Simulation summary

Sr16AlHf7O32 (Pm) by PBE0 (remark: the magnetic order is undecided) → net spin moment 0.02 μB per atom
NaFe4Sb12 (Cm) by r2SCAN meta-GGA → net spin moment 0.00 μB per atom